AuInSb [P3m1], (11-20) surface, 8.1 Å film by r2SCAN+SOC → calculated band gap 0.00 eV
TaNbCSe$_{2}$, isolated sheet, parallel-stacked bilayer, Se on top of Nb by DFT-LDA → calculated band gap 0.00 eV
monoclinic zirconium trisulfide (ZrS$_{3}$) [P2$_{1}$/m] by HSE06 hybrid DFT → calculated band gap 1.98 eV; vs lab value: optical gap = 2.17 eV (monoclinic, single crystal, optical transmission)
tetragonal Ba$_{4}$As$_{2}$O [I4mm] by evGW0@r2SCAN → calculated band gap 1.40 eV
trigonal PbMn$_{2}$Cl$_{6}$ [P$\bar{3}$1m], (10$\bar{1}$1) face, thickness t = 12.4 Å by r2SCAN meta-GGA → calculated band gap 2.77 eV
HfTi2IrAu2Al3 [Amm2] by DFT (PBEsol) → calculated band gap 0.00 eV
orthorhombic RbYbSiS$_{4}$ [P2$_{1}$2$_{1}$2$_{1}$] by r2SCAN+rVV10 → calculated band gap 0.24 eV
monoclinic C$_{2}$H$_{6}$KO$_{6}$P [P2$_{1}$/c] by HSE06 hybrid DFT → calculated band gap 7.00 eV
monoclinic ZnSnAsP [Cc] by r2SCAN meta-GGA → calculated band gap 0.76 eV
triclinic Tl$_{3}$InNb$_{4}$O$_{8}$F$_{8}$ [P1] by HSE06 hybrid DFT → calculated band gap 3.36 eV
tetragonal LaCoSi$_{3}$ [I4mm] by r2SCAN meta-GGA → calculated band gap 0.00 eV
tetragonal La$_{2}$Pt$_{4}$AuAs$_{3}$ [P$\bar{4}$m2] by r2SCAN meta-GGA → calculated band gap 0.00 eV
rhombohedral KScSe$_{2}$ [R$\bar{3}$m] by HSE06 hybrid DFT → calculated band gap 2.29 eV
Cs2NdGdS4 [P-3m1] by HSE06 hybrid DFT (remark: 4f levels left out) → calculated band gap 3.06 eV
tetragonal Li$_{2}$CdSnTe$_{4}$ [I$\bar{4}$2m] by SOGGA11 → calculated band gap 1.44 eV
GaAl2P3 [Imm2], -1% uniaxial strain along [100] by PBEsol+D3(BJ) → calculated band gap 1.39 eV